Calculated properties

In8Au7AgHf8 (space group Fmm2, #42), near configuration / DFT (r2SCAN) / energy of the pair relative to the two isolated defects 0.000 eV
K3Cd3OCl8 (space group P1), middle pair / PET-OMat-S (machine-learned potential) (remark: doubtful: the cells may differ in a second way, such as a distortion that only some of them made, so their differences needn't come from the stated change) / energy of the pair relative to the two isolated defects 0.212 eV
Cu2Pd4AlMg9 (space group Cm, #8), intermediate defect pair / HISS (remark: doubtful: it includes the strain energy of another functional's geometry) / energy of the pair relative to the two isolated defects 0.010 eV
Pd4Pt5IrSi5 (space group C2, #5), intermediate defect pair / hybrid DFT (HSE06) (remark: doubtful: it includes the strain energy of another functional's geometry) / energy of the pair relative to the two isolated defects -0.007 eV